Task: estimate the r²SCAN + spin-orbit coupling result for holes in Sr3Al2Ge4 (space group C2/m) (remark: The undoped crystal's own electrons and holes change the coefficient by 10 μV/K or more up to 10¹⁹ per cm³ at 300 K, up to 10²⁰ at 600 K and up to 10²⁰ at 900 K, and the second set's often at heavier doping and lower temperature too. Those values, of which some even have their sign reversed, hang on the overlap, and on giving electrons and holes the same relaxation time. r2SCAN can close a real gap. HSE06 gives these bands no gap).
Answer: highest power factor over relaxation time (300 K) 6.0 ×10¹⁰ W/(m K² s), highest power factor over relaxation time (600 K) 17 ×10¹⁰ W/(m K² s) and highest power factor over relaxation time (900 K) 29 ×10¹⁰ W/(m K² s)

Task: estimate the r²SCAN+rVV10 shifted to the HSE06 gap result for NH4I (space group P4/nmm).
Answer: refractive index at 589 nm (across c) 1.89 and refractive index at 589 nm (along c) 1.88
As measured, NH4I (Fm-3m) has a refractive index of 1.703 (at 589 nm, 293 K) and a refractive index of 1.703 (single crystal, at 589 nm, 298 K).

Task: estimate the DFT (r2SCAN) result for Nb3Ru3Ge2Si (space group P31m).
Answer: nearest neighbours (Ru–Si) 2.44 Å, nearest neighbours (Ru–Ge) 2.52 Å and nearest neighbours (Nb–Si) 2.69 Å

Q: What does DFT (r2SCAN) give for CsRbAt2O6 (space group Pm)?
A: The energy above hull is 4 meV/atom, the density is 6.56 g/cm³ and the formation energy with spin-orbit coupling is -0.870 eV/atom.